## β-Ga1.25Al0.75O3/β-Al1.5In0.25Ga0.25O3, pseudomorphic on β-Al1.25Ga0.75O3(001)
a dielectric-dependent hybrid + SOC results
conduction band offset ΔEc (positive if lower in β-Ga1.25Al0.75O3): 0.202 eV
computed Eg(β-Ga1.25Al0.75O3): 6.058 eV
computed Eg(β-Al1.5In0.25Ga0.25O3): 6.400 eV